When an Al_Sn center in As₄Mg₂SiSn [I4̄] is calculated with HSE06, the transition level ε(0/-1) measured from the VBM is 0.04 eV and the transition level ε(0/-1) measured down from the CBM is 1.85 eV.